Y2Ru5AlSi2 (space group P4/mbm) by r2SCAN -> interband contribution to ε2 at 3 eV 16, interband contribution to ε2 at 5 eV 11
La3SbSe2 (space group P-3m1) by r²SCAN+rVV10 -> interband contribution to ε2 at 3 eV 6.0, interband contribution to ε2 at 5 eV 6.2
Pt6Ba2SiAs (space group R-3m) by r2SCAN -> interband contribution to ε2 at 0.5 eV 50, interband contribution to ε2 at 0.75 eV 40, interband contribution to ε2 at 1 eV 22, interband contribution to ε2 at 1.25 eV 14, interband contribution to ε2 at 1.5 eV 13, interband contribution to ε2 at 2 eV 15
ZnCu6Y2 (space group P-3m1) by r2SCAN -> interband contribution to ε2 at 3 eV 7.7, interband contribution to ε2 at 5 eV 6.1
GaNi2Y6 (space group Immm) by r2SCAN -> interband contribution to ε2 at 0.5 eV 53, interband contribution to ε2 at 0.75 eV 44, interband contribution to ε2 at 1 eV 37, interband contribution to ε2 at 1.25 eV 30, interband contribution to ε2 at 1.5 eV 26, interband contribution to ε2 at 2 eV 18
CuIrCaGe2 (space group I-4m2) by r2SCAN -> interband contribution to ε2 at 0.5 eV 55, interband contribution to ε2 at 0.75 eV 46, interband contribution to ε2 at 1 eV 32, interband contribution to ε2 at 1.25 eV 18, interband contribution to ε2 at 1.5 eV 12, interband contribution to ε2 at 2 eV 6.1
CrZrSi (space group P4/nmm) by r2SCAN -> interband contribution to ε2 at 0.5 eV 31, interband contribution to ε2 at 0.75 eV 22, interband contribution to ε2 at 1 eV 28, interband contribution to ε2 at 1.25 eV 32, interband contribution to ε2 at 1.5 eV 27, interband contribution to ε2 at 2 eV 20
Sn3Ir2RhMg3 (space group P-62m) by r2SCAN -> interband contribution to ε2 at 3 eV 9.3, interband contribution to ε2 at 5 eV 8.5
InZn2Sc (space group Amm2) by r2SCAN -> interband contribution to ε2 at 3 eV 14, interband contribution to ε2 at 5 eV 9.8
Zr5SbP2 (space group I4/mcm) by r2SCAN -> interband contribution to ε2 at 0.5 eV 53, interband contribution to ε2 at 0.75 eV 48, interband contribution to ε2 at 1 eV 46, interband contribution to ε2 at 1.25 eV 33, interband contribution to ε2 at 1.5 eV 25, interband contribution to ε2 at 2 eV 17
Sn6Nb6La (space group P6/mmm) by r2SCAN -> interband contribution to ε2 at 3 eV 17, interband contribution to ε2 at 5 eV 13
Au6CrMg (space group P4/mmm) by r2SCAN -> interband contribution to ε2 at 0.5 eV 102, interband contribution to ε2 at 0.75 eV 52, interband contribution to ε2 at 1 eV 31, interband contribution to ε2 at 1.25 eV 19, interband contribution to ε2 at 1.5 eV 15, interband contribution to ε2 at 2 eV 9.9
Ag6PtPd2 (space group C2/m) by r2SCAN -> interband contribution to ε2 at 0.5 eV 87, interband contribution to ε2 at 0.75 eV 34, interband contribution to ε2 at 1 eV 19, interband contribution to ε2 at 1.25 eV 16, interband contribution to ε2 at 1.5 eV 16, interband contribution to ε2 at 2 eV 15
PdIrAs (space group P4/nmm) by r2SCAN -> interband contribution to ε2 at 3 eV 14, interband contribution to ε2 at 5 eV 8.3
Al4CuPdSr2 (space group Amm2) by r2SCAN -> interband contribution to ε2 at 3 eV 11, interband contribution to ε2 at 5 eV 4.2
Al3InAu4Ba2 (space group P-4m2) by r2SCAN -> interband contribution to ε2 at 0.5 eV 84, interband contribution to ε2 at 0.75 eV 44, interband contribution to ε2 at 1 eV 35, interband contribution to ε2 at 1.25 eV 34, interband contribution to ε2 at 1.5 eV 28, interband contribution to ε2 at 2 eV 17
Ti2Ta3Ge3 (space group P63/mcm) by r2SCAN -> interband contribution to ε2 at 0.5 eV 60, interband contribution to ε2 at 0.75 eV 38, interband contribution to ε2 at 1 eV 27, interband contribution to ε2 at 1.25 eV 21, interband contribution to ε2 at 1.5 eV 18, interband contribution to ε2 at 2 eV 22
AuPd3Sb6Te2 (space group R-3) by r2SCAN -> interband contribution to ε2 at 0.5 eV 50, interband contribution to ε2 at 0.75 eV 39, interband contribution to ε2 at 1 eV 42, interband contribution to ε2 at 1.25 eV 37, interband contribution to ε2 at 1.5 eV 30, interband contribution to ε2 at 2 eV 30
Pd10YBa (space group Pmmm) by r2SCAN -> interband contribution to ε2 at 3 eV 11, interband contribution to ε2 at 5 eV 5.7
CuPd3Sr2Si2 (space group P3m1) by r2SCAN -> interband contribution to ε2 at 0.5 eV 28, interband contribution to ε2 at 0.75 eV 11, interband contribution to ε2 at 1 eV 5.5, interband contribution to ε2 at 1.25 eV 4.9, interband contribution to ε2 at 1.5 eV 7.9, interband contribution to ε2 at 2 eV 7.0
InRh3La2 (space group R-3m) by r2SCAN -> interband contribution to ε2 at 3 eV 18, interband contribution to ε2 at 5 eV 8.4
CuPd2Nb (space group I4/mmm) by r2SCAN -> interband contribution to ε2 at 0.5 eV 43, interband contribution to ε2 at 0.75 eV 42, interband contribution to ε2 at 1 eV 32, interband contribution to ε2 at 1.25 eV 26, interband contribution to ε2 at 1.5 eV 24, interband contribution to ε2 at 2 eV 27
Ni7Ta2 (space group C2/m) by r2SCAN -> interband contribution to ε2 at 3 eV 20, interband contribution to ε2 at 5 eV 9.3
CoFe2 (space group I4/mmm) by r2SCAN -> interband contribution to ε2 at 3 eV 16, interband contribution to ε2 at 5 eV 5.0
Ga4Ir2RhBa (space group R-3m) by r2SCAN -> interband contribution to ε2 at 0.5 eV 43, interband contribution to ε2 at 0.75 eV 34, interband contribution to ε2 at 1 eV 23, interband contribution to ε2 at 1.25 eV 23, interband contribution to ε2 at 1.5 eV 21, interband contribution to ε2 at 2 eV 16
RuSr3C4 (space group C2/m) by r2SCAN -> interband contribution to ε2 at 3 eV 5.8, interband contribution to ε2 at 5 eV 4.0
Al4Ni2Fe (space group R-3m) by r2SCAN -> interband contribution to ε2 at 0.5 eV 49, interband contribution to ε2 at 0.75 eV 46, interband contribution to ε2 at 1 eV 34, interband contribution to ε2 at 1.25 eV 28, interband contribution to ε2 at 1.5 eV 28, interband contribution to ε2 at 2 eV 19
Al10Os2Yb (space group Cmcm) by r2SCAN -> interband contribution to ε2 at 0.5 eV 51, interband contribution to ε2 at 0.75 eV 30, interband contribution to ε2 at 1 eV 26, interband contribution to ε2 at 1.25 eV 27, interband contribution to ε2 at 1.5 eV 23, interband contribution to ε2 at 2 eV 26
ScMgPdCu (space group F-43m) by r2SCAN -> interband contribution to ε2 at 3 eV 7.3, interband contribution to ε2 at 5 eV 7.0
Sn2Ba2As2P (space group C2/m) by r²SCAN+rVV10 -> interband contribution to ε2 at 0.5 eV 8.0, interband contribution to ε2 at 0.75 eV 6.1, interband contribution to ε2 at 1 eV 5.9, interband contribution to ε2 at 1.25 eV 8.9, interband contribution to ε2 at 1.5 eV 8.8, interband contribution to ε2 at 2 eV 11
ScCuTe2 (space group P2/m) by r²SCAN+rVV10 -> interband contribution to ε2 at 3 eV 13, interband contribution to ε2 at 5 eV 6.2
ZnPd6Y (space group P4/mmm) by r2SCAN -> interband contribution to ε2 at 3 eV 16, interband contribution to ε2 at 5 eV 7.0